1. MgIn2Te2Se2 (C2, monoclinic): DFT-r2SCAN volume of the unit cell (14 atoms) 456.5 Å³
2. MnFe2Co (I4/mmm): DFT-PBEsol (remark: doubtful) cell volume (8 atoms) 84.10 Å³
3. Cu2CdSiTeSe3 (Cm, monoclinic): r2SCAN+rVV10 cell volume (16 atoms) 374.4 Å³, volume per atom 23.40 Å³
4. Ge5Si11 (Pm): DFT-PBE unit cell volume 341.3 Å³, number of atoms in the cell 16
5. NbRu2Al (P4/mmm, tetragonal): PET-OMat-S (machine-learned potential) unit cell volume 59.50 Å³, number of atoms in the cell 4
6. KHgF3 (Pm-3m): TPSS volume of the unit cell (5 atoms) 96.29 Å³, volume per atom 19.26 Å³
7. TiNi (R3m, rhombohedral): DFT-r2SCAN cell volume (hexagonal axes) 323.0 Å³, number of atoms in the cell 24
8. Ba2Y4Se3S3 (C2/m): SevenNet-l3i5 (machine-learned potential) unit cell volume 624.3 Å³, number of atoms in the cell 24
9. Sc3SiO (Pm-3m): DFT-HSE06 cell volume V 79.24 Å³, number of atoms in the cell 5
10. BaNi2Ge2O8 (P-1, triclinic): DFT-r2SCAN unit cell volume (Z = 1) 168.6 Å³, volume per atom 12.97 Å³
11. ordered Si0.5Ge0.25Sn0.25 (R3m, rhombohedral): DFT-PBE volume of the conventional unit cell (hexagonal axes, 12 atoms) 299.3 Å³
12. Ti3VPt2Si3 (P3m1, trigonal): DFT-PBEsol cell volume V (9 atoms) 149.4 Å³, volume per atom 16.61 Å³
13. BaGeOsO6 (P312, trigonal): DFT-HSE06 volume of the unit cell 129.5 Å³, number of atoms in the cell 9
14. NiAs-type BeTe: DFT-PBEsol unit cell volume (4 atoms) 74.80 Å³, volume per atom 18.70 Å³
15. V5GeSi2 (I4/mcm, tetragonal): DFT-PBEsol unit cell volume (32 atoms) 417.9 Å³
16. Ba3Ga2 (Cmmm, orthorhombic): DFT-r2SCAN volume of the conventional unit cell 403.0 Å³, number of formula units Z 2
17. Pt5AuIn2 (I4/mmm): r2SCAN+SOC unit cell volume 262.8 Å³, number of atoms in the cell 16
18. RbIrSe2 (R-3m, rhombohedral): r2SCAN+rVV10 cell volume V (hexagonal axes) 284.9 Å³, number of atoms in the cell 12
19. KTl2Co2F7 (C2, monoclinic): r2SCAN+U unit cell volume (24 atoms) 367.4 Å³
20. FeTiO3 (P1, triclinic): r2SCAN+U unit cell volume (Z = 4) 212.2 Å³
21. SrHf3N4 (R-3m, rhombohedral): DFT-r2SCAN unit cell volume (hexagonal axes, 24 atoms) 307.7 Å³
22. Mg3HgSe2Te2 (Amm2, orthorhombic): B1WC unit cell volume 475.2 Å³, number of atoms in the cell 16
23. delta-Al3Ni2 (P-3m1): EAM (force field) cell volume V 78.66 Å³, number of atoms in the cell 5, volume per atom 15.73 Å³
24. KPt4P (P-1, triclinic): DFT-r2SCAN volume of the conventional unit cell (12 atoms) 307.4 Å³